{"formula": "Sr2Rh4GaGe3", "sg": "No. 115", "xc": "r²SCAN", "D(E_F) [per eV per atom]": 0.44}
{"formula": "La2Rh4ZnGa3", "sg": "No. 115", "xc": "r²SCAN", "D(E_F) [per eV per atom]": 0.45}
{"formula": "YPdZn", "sg": "No. 62", "xc": "r²SCAN", "zz component of the Y electric-field-gradient tensor in its principal axis system [×10²¹ V/m²]": 3.98, "η of the EFG at Y": 0.15, "zz component of the Zn electric-field-gradient tensor in its principal axis system [×10²¹ V/m²]": -2.90, "η of the EFG at Zn": 0.21, "Zn quadrupolar coupling constant C_Q (absolute value) [MHz]": 8.57, "highest Zn NQR frequency [MHz]": 2.55}
{"formula": "SnGe6Si", "sg": "I-4", "case": "Pb substituting for Ge (site 2 of 3), 1 in 24", "xc": "r²SCAN+rVV10", "substitution energy [eV]": 0.9}